Task: estimate the r2SCAN shifted to the HSE06 gap result for AgSbSe₂F₆ (space group C2/c).
Answer: onset of direct absorption at 1 per μm 2.88 eV, theoretical onset above band gap 0.10 eV, onset of direct absorption at 10 per μm 3.88 eV, direct absorption at 589 nm 0.00 per μm and efficiency of an ideal solar cell 0.5 μm thick by direct absorption 5.1 %

Q: What does r2SCAN+U shifted to the HSE06 gap give for CrV₃Sb₂(PO₄)₆ (space group P1)?
A: The onset of direct absorption at 1 per μm is 3.20 eV, the theoretical onset above band gap is 0.17 eV, the onset of direct absorption at 10 per μm is 5.34 eV, the direct absorption at 589 nm is 0.00 per μm and the efficiency of an ideal solar cell 0.5 μm thick by direct absorption is 1.4 %.